formula; symmetry; functional; unit-cell volume (10 atoms) [Å³]
orthorhombic Ti2Zn2Sn; #65; HSE03; 166.7